Simulation summary

DFT (PBE) predicts that AlBP2 (R3m) has a volume of 16.4 Å³/atom. r2SCAN meta-GGA predicts that ScOCl (Pmmn) has a volume of 19.2 Å³/atom. DFT-LDA gives BaLaSi4 (I-4m2) a volume of 22.2 Å³/atom. r2SCAN meta-GGA predicts that Na2CrAs (Cmcm) has a volume of 22.8 Å³/atom.